DFT results

[PET-OMAD-S (machine-learned potential)] Al2Mo5 in C2/m, no. 12: volume of the conventional unit cell (14 atoms) = 211.7 Å³
[r²SCAN+U] FePaSi2O8 in I-4m2: unit cell volume = 272.4 Å³, number of atoms in the cell = 24
[SevenNet-0+D3(BJ) (machine-learned potential)] SrCaSn2O6 in Imm2, no. 44: volume of the conventional unit cell = 262.8 Å³, number of atoms in the cell = 20
[rVV10] ZnWO4 in I41/a: unit-cell volume (24 atoms) = 280.2 Å³, volume per atom = 11.67 Å³